Calculated properties

DFT (r2SCAN) predicts that PdLi2Se2 [Immm] has a volume of the unit cell (Z = 2) of 212.7 Å³ and a volume per atom of 21.27 Å³.
r2SCAN+D3(BJ) gives Sc2In2SeS5 [Cm] a volume of the unit cell of 477.8 Å³ and a number of formula units Z of 2.
r2SCAN+D3(BJ) gives SbOCl3 [C2/m] a unit cell volume (Z = 4) of 455.7 Å³.
DFT (PBEsol) gives Na2PdBr3Cl [Amm2] a unit cell volume (14 atoms) of 370.2 Å³.
hybrid DFT (HSE06) predicts that stannite CdCu2SiTe4 has a volume of the unit cell of 452.3 Å³, a number of formula units Z of 2 and a volume per atom of 28.27 Å³.
DFT (r2SCAN) predicts that FeAlGe [I4mm] has a volume of the unit cell (Z = 2) of 78.60 Å³.
DFT (PBEsol) predicts that Sn2Pt3NiLa4 [Cm] has a volume of the unit cell of 475.8 Å³, a number of atoms in the cell of 20 and a volume per atom of 23.79 Å³.
hybrid DFT (HSE06) gives AuTi5 [P4/mmm] a unit cell volume of 102.9 Å³ and a number of formula units Z of 1.
DFT (LDA) predicts that SiSe [F-43m] has a cell volume V of 212.5 Å³, a number of atoms in the cell of 8 and a volume per atom of 26.56 Å³.
MACE-MPA-0+D3(BJ) (machine-learned potential) gives SnHfO4 [Pmn21] a unit cell volume (12 atoms) of 149.6 Å³.
r2SCANh predicts that CaInVF6 [P312] has a unit cell volume of 159.8 Å³ and a number of formula units Z of 1.
DFT (PBEsol) predicts that HgPbS2 [R-3m] has a volume of the unit cell (hexagonal axes) of 274.6 Å³, a number of formula units Z of 3 and a volume per atom of 22.88 Å³.
DFT (r2SCAN) gives CuNiLi4N2 [P-3m1] a volume of the conventional unit cell of 85.28 Å³ and a number of formula units Z of 1.
DFT (LDA) predicts that C2N2Te [Cmce] has a volume of the conventional unit cell of 807.8 Å³ and a number of formula units Z of 8.
r2SCAN+D3 gives AlZr3 [Pm-3m] a cell volume (Z = 1) of 82.36 Å³ and a volume per atom of 20.59 Å³.
DFT (PBE) predicts that IrLaSi3 [I4mm] has a unit cell volume (10 atoms) of 182.9 Å³.
DFT (PBEsol) predicts that α-Ge3N4 has a conventional cell volume of 349.1 Å³ and a number of atoms in the cell of 28.
AM05 predicts that MoTa5 [Cmmm] has a volume of the unit cell of 205.6 Å³ and a number of atoms in the cell of 12.
CHGNet 0.3.0 (machine-learned potential) predicts that cubic CsGeI3 has a volume of the conventional unit cell (5 atoms) of 217.9 Å³.
MACE-MPA-0 (machine-learned potential) gives Al4Tb [Imma] a cell volume V of 380.9 Å³ and a number of formula units Z of 4.
rVV10 gives InSbS3 [Cmc21] a unit-cell volume (Z = 4) of 495.1 Å³.
DFT (r2SCAN) predicts that NiZr2P [P21/m] has a volume of the conventional unit cell (Z = 2) of 133.6 Å³.
MACE-MPA-0 (machine-learned potential) predicts that Ba3Ca3Sr2Ta4O18 [P-6] has a unit cell volume of 487.1 Å³, a number of formula units Z of 1 and a volume per atom of 16.24 Å³.
DFT (r2SCAN) predicts that Ba5CuC2O2 [P2/m] has a volume of the conventional unit cell (10 atoms) of 256.1 Å³.